r2SCAN+rVV10 predicts that C14H14Cl2N2O4Zn (C2/c) has a hole mass (along b) of 1.2 m_e and a hole mass (at 21° from [101]) of 35 m_e.